r²SCAN+rVV10 gives Pd2AuTe4 (space group C2/m) (remark: metallic, and in good metals electrons carry most of the heat) a bulk over shear modulus of 4.20, a longitudinal sound speed of 3.28 km/s, a transverse sound speed of 1.39 km/s, a mean sound speed of 1.58 km/s, a Debye temperature of 162 K and a minimum lattice thermal conductivity of 0.40 W/(m K).
DFT-r2SCAN predicts that CaCuRu (space group Imma) (remark: metallic, and in good metals electrons carry most of the heat) has a bulk over shear modulus of 2.36, a longitudinal sound speed of 5.10 km/s, a transverse sound speed of 2.66 km/s, a mean sound speed of 2.97 km/s, a Debye temperature of 343 K and a minimum lattice thermal conductivity of 0.87 W/(m K).
DFT-r2SCAN gives GeScTb (space group I4/mmm) (remark: metallic, and in good metals electrons carry most of the heat) a bulk over shear modulus of 1.44, a longitudinal sound speed of 4.73 km/s, a transverse sound speed of 2.84 km/s, a mean sound speed of 3.14 km/s, a Debye temperature of 327 K and a minimum lattice thermal conductivity of 0.71 W/(m K).
DFT-r2SCAN gives Ni2Pd13 (space group P-1) (remark: metallic, and in good metals electrons carry most of the heat) a bulk over shear modulus of 3.14, a longitudinal sound speed of 4.75 km/s, a transverse sound speed of 2.25 km/s, a mean sound speed of 2.53 km/s, a Debye temperature of 308 K and a minimum lattice thermal conductivity of 0.86 W/(m K).
r²SCAN+rVV10 gives C20H6F10N2 (space group P-1) a bulk over shear modulus of 2.43, a longitudinal sound speed of 3.58 km/s, a transverse sound speed of 1.85 km/s, a mean sound speed of 2.07 km/s, a Debye temperature of 282 K and a minimum lattice thermal conductivity of 0.85 W/(m K).
DFT-r2SCAN gives Ga5MgSc4 (space group P4/mmm) (remark: metallic, and in good metals electrons carry most of the heat) a bulk over shear modulus of 2.72, a longitudinal sound speed of 4.79 km/s, a transverse sound speed of 2.38 km/s, a mean sound speed of 2.67 km/s, a Debye temperature of 300 K and a minimum lattice thermal conductivity of 0.76 W/(m K).
r²SCAN+U predicts that Ca5Cr3O13 (space group P1) has a bulk over shear modulus of 2.34, a longitudinal sound speed of 5.84 km/s, a transverse sound speed of 3.05 km/s, a mean sound speed of 3.41 km/s, a Debye temperature of 426 K and a minimum lattice thermal conductivity of 1.2 W/(m K).
r²SCAN+rVV10 predicts that Ba8ORh2 (space group C2/m) has a bulk over shear modulus of 2.66, a longitudinal sound speed of 2.20 km/s, a transverse sound speed of 1.10 km/s, a mean sound speed of 1.24 km/s, a Debye temperature of 105 K and a minimum lattice thermal conductivity of 0.20 W/(m K).
DFT-r2SCAN predicts that V6Mo5Sb (space group Immm) (remark: metallic, and in good metals electrons carry most of the heat) has a bulk over shear modulus of 2.73, a longitudinal sound speed of 6.22 km/s, a transverse sound speed of 3.08 km/s, a mean sound speed of 3.46 km/s, a Debye temperature of 421 K and a minimum lattice thermal conductivity of 1.1 W/(m K).
DFT-r2SCAN gives B2HoOs (space group Pnma) (remark: metallic, and in good metals electrons carry most of the heat) a bulk over shear modulus of 1.59, a longitudinal sound speed of 5.65 km/s, a transverse sound speed of 3.30 km/s, a mean sound speed of 3.66 km/s, a Debye temperature of 473 K and a minimum lattice thermal conductivity of 1.3 W/(m K).
DFT-r2SCAN gives CoSiV (space group Pnma) a bulk over shear modulus of 1.59, a longitudinal sound speed of 7.46 km/s, a transverse sound speed of 4.36 km/s, a mean sound speed of 4.84 km/s, a Debye temperature of 630 K and a minimum lattice thermal conductivity of 1.7 W/(m K).
DFT-r2SCAN gives F6IrZn (space group R-3) a bulk over shear modulus of 1.62, a longitudinal sound speed of 3.39 km/s, a transverse sound speed of 1.97 km/s, a mean sound speed of 2.19 km/s, a Debye temperature of 281 K and a minimum lattice thermal conductivity of 0.76 W/(m K).